{"formula": "film of hexagonal NbB₂(10-11) on orthorhombic Cu₂GeTe₃(010)", "xc": "r2SCAN+rVV10", "W_sep [J m-2]": 1.17, "smallest cross-interface atomic separation [Å]": 2.06, "Φ(NbB₂) − Φ(Cu₂GeTe₃) [eV]": -0.241}
{"formula": "film of cubic PbS(110) on tetragonal Cu₂HgSiTe₄(110), lattice match 3", "xc": "r2SCAN+rVV10", "W_sep [J m-2]": 0.652, "smallest cross-interface atomic separation [Å]": 2.17, "interface dipole potential step ΔV [eV]": -0.305}
{"formula": "film of orthorhombic Bi₂S₃(100) on orthorhombic Sr₃As₄(010)", "xc": "r2SCAN+rVV10", "W_sep [J m-2]": 0.53, "smallest cross-interface atomic separation [Å]": 2.78}
{"formula": "film of 3C-Ag(111) on cubic La₂Hf₂O₇(110)", "xc": "r2SCAN+rVV10", "remark": "this method failed a lab check: work of separation", "W_sep [J m-2]": 0.560}
{"formula": "P63/mmc InGaO3(0001) on I4/mmm Na2HgO2(001), fit 2", "xc": "r2SCAN+rVV10", "W_sep [J m-2]": 0.497, "smallest cross-interface atomic separation [Å]": 2.26, "interface dipole potential step ΔV [eV]": 0.518}
{"formula": "R3m InSe(0001) on Cmme Pb2OClF(001)", "xc": "r2SCAN+rVV10", "W_sep [J m-2]": 0.249, "smallest cross-interface atomic separation [Å]": 2.95, "interface dipole potential step ΔV [eV]": -0.139}
{"formula": "film of hexagonal Ti(0001) on monoclinic MnPS₃(001)", "xc": "r2SCAN+rVV10", "remark": "this method failed a lab check: work of separation", "W_sep [J m-2]": 4.22}
{"formula": "film of orthorhombic GeS(001) on cubic TiCoSb(110)", "xc": "r2SCAN+rVV10", "W_sep [J m-2]": 1.57, "smallest cross-interface atomic separation [Å]": 2.20, "interface dipole potential step ΔV [eV]": 0.447}
{"formula": "film of cubic CoGa(110) on hexagonal WC(10-10)", "xc": "r2SCAN+rVV10", "W_sep [J m-2]": 3.71, "smallest cross-interface atomic separation [Å]": 1.89, "Φ(CoGa) − Φ(WC) [eV]": -0.470}
{"formula": "Imma Zn2SnO4(010) [spinel (110)] on F-43m HoNiSb(110), fit 3", "xc": "r2SCAN+rVV10", "W_sep [J m-2]": 2.90, "smallest cross-interface atomic separation [Å]": 2.06, "interface dipole potential step ΔV [eV]": 0.745}
{"formula": "film of 3C-Ag(111) on orthorhombic MgSiN₂(100), lattice match 2", "xc": "r2SCAN+rVV10", "remark": "this method failed a lab check: work of separation", "W_sep [J m-2]": 1.32}
{"formula": "Fm-3m K2PtCl6(100) on I-42d CuInSe2(110), fit 2", "xc": "r2SCAN+rVV10", "W_sep [J m-2]": 0.217, "smallest cross-interface atomic separation [Å]": 2.59, "interface dipole potential step ΔV [eV]": -1.32}